| crystal | space group | case | theory | remark | energy of formation [eV/atom] |
|---|---|---|---|---|---|
| Mg3Pt2Hg | P4/mmm | - | DFT-r2SCAN | - | -0.68 |
| orthorhombic PdPtV | #63 | - | DFT-r2SCAN | - | -0.50 |
| cubic Cs$_{3}$H$_{4}$K | #221 | - | PET-OMAD-S (machine-learned potential) | - | -0.18 |
| HfSnCl8 | P2 | 1 + 1 superlattice | DFT (LDA) | doubtful: it includes the strain energy of another functional's geometry | -1.56 |
| monoclinic AlBS$_{3}$ | #15 | - | HSEsol | - | -0.77 |
| tetragonal BaScSn | #129 | - | DFT-PBE | - | -0.58 |
| GeBr | P-3m1 | - | r2SCAN+rVV10 | - | -0.40 |
| cubic Au$_{2}$MgSc | #225 | - | MS2 | doubtful: it includes the strain energy of another functional's geometry | -0.77 |